lanthanum(III) molybdate (La2Mo3O12) [P-42_1m] by r2SCAN => unit cell volume (34 atoms) 645.7 Å³
Al2Ni3Ti3 [Pm] by PBEsol => volume of the conventional unit cell 106.2 Å³, number of formula units Z 1, volume per atom 13.28 Å³
Tm10AsS11 [C2/m] by r2SCAN => unit cell volume (88 atoms) 1947 Å³
Ti [P6/mmm] by r2SCAN => unit-cell volume 51.10 Å³, number of atoms in the cell 3
gallium mononitride (GaN) [P4_2/mnm] by PBEsol => unit cell volume (Z = 4) 95.15 Å³
Sc4AlInN6 [Cm] by PBE => conventional cell volume 271.3 Å³, number of atoms in the cell 24
Sc3P2Bi [P63/mmc] by r2SCAN => unit cell volume (Z = 2) 255.0 Å³
W8V [I4/mmm] by MACE-MPA-0 (machine-learned potential) => conventional cell volume (Z = 2) 284.4 Å³
A15 Nb3Sb by PBEsol => cell volume V (Z = 2) 143.7 Å³
dititanium nitride (Ti2N) [R-3m] by r2SCAN => cell volume V (hexagonal axes, Z = 3) 112.1 Å³
CdHgSSe [Cm] by Stillinger-Weber (force field) => conventional cell volume 422.7 Å³, number of formula units Z 4, volume per atom 26.42 Å³
dichromium tritelluride (Cr2Te3) [P-31c] by PBE => volume of the conventional unit cell (20 atoms) 506.4 Å³, volume per atom 25.32 Å³
WTaAuTe5 [P2/m] by r2SCAN+rVV10 => unit-cell volume 436.8 Å³, number of atoms in the cell 16
Cu4B4TeSSe6 [P1] by HSE06 => volume of the conventional unit cell 274.1 Å³, number of formula units Z 1
MgPb4S5 [R-3m] by r2SCAN => cell volume (hexagonal axes, Z = 3) 744.7 Å³
SnZrSrBaO6 [F-43m] by SevenNet-l3i5+D3(BJ) (machine-learned potential) => volume of the conventional unit cell (Z = 4) 577.1 Å³
Co3PdSc4 [R-3m] by PBEsol => cell volume (hexagonal axes, Z = 3) 366.1 Å³
Al2B5N4Sb3 [R3m] by rev-vdW-DF2 => unit cell volume (hexagonal axes) 527.9 Å³, number of atoms in the cell 42
potassium dititanate (K2Ti2O5) [C2/m] by HSE06 => unit cell volume 281.9 Å³, number of formula units Z 2
VNiO3 [R3c] by r2SCAN => volume of the unit cell (hexagonal axes, Z = 6) 288.9 Å³
Sn5S2Se2Te [R3m] by PET-OMat-S (machine-learned potential) => unit-cell volume (hexagonal axes) 833.3 Å³, number of formula units Z 3
GaK3I6 [Cmc2_1] by r2SCAN => unit cell volume 1904 Å³, number of formula units Z 4, volume per atom 47.60 Å³
Mg2SiGeO6 [Cm] by PBEsol => conventional cell volume (20 atoms) 214.7 Å³, volume per atom 10.74 Å³
C14H11NO2 [P-1] by r2SCAN+rVV10 => unit cell volume (56 atoms) 489.4 Å³